When Eu₂Co₁₇ (R3̄m, #166) is calculated with DFT-r2SCAN, the unit cell volume (hexagonal axes, Z = 3) is 728.5 Å³.

When In3GaP3As (R3m) is calculated with SOGGA, the unit cell volume (hexagonal axes) is 586.8 Å³ and the number of formula units Z is 3.